First-principles data

compound & symmetry & case & theory & result \\
\hline
Au₃Cu₅ intermetallic & Cmmm & external pressure of 9 GPa & PET-MAD-S 1.6 (machine-learned potential) & lowest optical phonon at the zone centre (negative if imaginary) 66.97 cm⁻¹ \\
Sc₆Cd₂N (scandium cadmium nitride) & Fm3̄m & - & r2SCAN meta-GGA & volume 20.1 Å³ per atom \\